| formula | symmetry | functional | plasma frequency [eV] | RMS Fermi velocity [×10⁵ m/s] | ρλ [×10⁻¹⁶ Ω m²] | plasma frequency along the direction where it is lowest [eV] | maximum plasma frequency [eV] | ρ × λ (best axis) [×10⁻¹⁶ Ω m²] |
|---|---|---|---|---|---|---|---|---|
| YTiTaIr2 | #119 | r2SCAN meta-GGA | 3.66 | 3.91 | 15.0 | 3.23 | 3.86 | 13.6 |
| CaLa5Te8 | #82 | r2SCAN+rVV10 | 1.44 | 2.07 | 50.6 | 1.40 | 1.52 | 46.7 |